r²SCAN and r²SCAN+rVV10 gives InAlSb2 (R3m) (remark: signs depend on the cell's orientation) a lattice-mediated part of the Pockels coefficient r33 of 0.82 pm/V, a lattice-mediated part of the Pockels coefficient r22 of -0.61 pm/V, a lattice-mediated part of the Pockels coefficient r51 of -0.31 pm/V and a lattice-mediated part of the Pockels coefficient r13 of -0.58 pm/V. DFT-r2SCAN gives beta-silver gallate (remark: signs depend on the cell's orientation) a lattice-mediated part of the Pockels coefficient r33 of -3.50 pm/V, a lattice-mediated part of the Pockels coefficient r23 of -2.06 pm/V, a lattice-mediated part of the Pockels coefficient r42 of -0.13 pm/V, a lattice-mediated part of the Pockels coefficient r13 of 0.44 pm/V and a lattice-mediated part of the Pockels coefficient r51 of 1.36 pm/V. r²SCAN and r²SCAN+rVV10 gives trigonal GaAlTeS (P3m1, #156) (remark: signs depend on the cell's orientation) a lattice-mediated part of the Pockels coefficient r22 of -0.10 pm/V, a lattice-mediated part of the Pockels coefficient r51 of 0.25 pm/V, a lattice-mediated part of the Pockels coefficient r33 of -0.17 pm/V and a lattice-mediated part of the Pockels coefficient r13 of -0.24 pm/V. DFT-r2SCAN gives monoclinic SbP3O9 (Cc, #9) (remark: signs depend on the cell's orientation) a lattice-mediated part of the Pockels coefficient r33 of -3.27 pm/V, a lattice-mediated part of the Pockels coefficient r11 of 3.92 pm/V, a lattice-mediated part of the Pockels coefficient r31 of 2.62 pm/V, a lattice-mediated part of the Pockels coefficient r21 of 2.51 pm/V, a lattice-mediated part of the Pockels coefficient r53 of 1.14 pm/V and a lattice-mediated part of the Pockels coefficient r62 of 1.19 pm/V. r²SCAN and r²SCAN+rVV10 predicts that cubic ordered Cd0.75Zn0.25Te (P-43m, #215) (remark: signs depend on the cell's orientation) has a lattice-mediated part of the Pockels coefficient r41 of -0.60 pm/V. DFT-r2SCAN predicts that monoclinic RhSi3P3 (P21, #4) (remark: signs depend on the cell's orientation) has a lattice-mediated part of the Pockels coefficient r22 of -0.05 pm/V, a lattice-mediated part of the Pockels coefficient r41 of -0.07 pm/V, a lattice-mediated part of the Pockels coefficient r63 of 0.00 pm/V, a lattice-mediated part of the Pockels coefficient r52 of 0.00 pm/V, a lattice-mediated part of the Pockels coefficient r12 of 0.06 pm/V and a lattice-mediated part of the Pockels coefficient r32 of 0.03 pm/V. r²SCAN and r²SCAN+rVV10 predicts that triclinic ZnAl2Te2Se2 (P1, #1) (remark: signs depend on the cell's orientation) has a lattice-mediated part of the Pockels coefficient r52 of -0.27 pm/V, a lattice-mediated part of the Pockels coefficient r41 of -0.30 pm/V, a lattice-mediated part of the Pockels coefficient r63 of -0.09 pm/V, a lattice-mediated part of the Pockels coefficient r22 of -0.15 pm/V, a lattice-mediated part of the Pockels coefficient r43 of -0.11 pm/V and a lattice-mediated part of the Pockels coefficient r53 of -0.25 pm/V. DFT-r2SCAN gives orthorhombic barium tetraborate (Pmn21, #31) (remark: signs depend on the cell's orientation) a lattice-mediated part of the Pockels coefficient r13 of -0.34 pm/V, a lattice-mediated part of the Pockels coefficient r51 of -0.12 pm/V, a lattice-mediated part of the Pockels coefficient r33 of -0.31 pm/V, a lattice-mediated part of the Pockels coefficient r23 of -0.04 pm/V and a lattice-mediated part of the Pockels coefficient r42 of -0.01 pm/V.